Computed values

At the r2SCAN level, the (10-11) surface of NaErSe2 [R-3m] (ending in half a plane of Na over Se) (remark: 4f levels left out) shows a calculated band gap at the surface of 2.30 eV.
According to r2SCAN+rVV10, GaScSr₂Te₅ (100) [No. 36] (terminated by GaScSr2Te5 over GaScSr2Te5) has a calculated band gap at the surface of 0.96 eV.
At the r2SCAN+rVV10 level, AuSb₂F₁₂ (001) [No. 2] (terminated by F over F and SbF) shows a calculated band gap at the surface of 1.61 eV.
According to r2SCAN+rVV10, CeKSiS₄ (001) [No. 11] (terminated by K over S) has a calculated band gap at the surface of 0.84 eV.
At the r2SCAN+rVV10 level, ordered Mg₀.₇₅Hg₀.₂₅Se (110) [No. 31] (terminated by MgSe over MgSe and MgSe) shows a calculated band gap at the surface of 2.10 eV.
At the r2SCAN level, Cu₂SrS₂ (100) [No. 62] (terminated by half a plane of Sr over S) shows a calculated band gap at the surface of 0.70 eV.
According to r2SCAN, the (110) surface of Ag2ZrF6 [P42/mnm] (ending in F over 2 F) has a calculated band gap at the surface of 2.82 eV.
According to r2SCAN, a (100) slab of shimazakiite-4O (calcium pyroborate) (terminated by CaO (out of Ca₂BO₄) over CaBO₃ (out of Ca₂BO₄) and B) has a calculated band gap at the surface of 4.29 eV.